BaSrCa2Au (P4/mmm, tetragonal) / r2SCAN meta-GGA / absorption of a small sphere in water (400 to 700 nm) 46 μm²/μm³ / absorption of a small sphere in water (700 to 1350 nm) 8.6 μm²/μm³
Zr2TiAuO (P4/mmm, tetragonal) / r2SCAN meta-GGA / absorption of a small sphere in water (400 to 700 nm) 17 μm²/μm³ / absorption of a small sphere in water (700 to 1350 nm) 5.0 μm²/μm³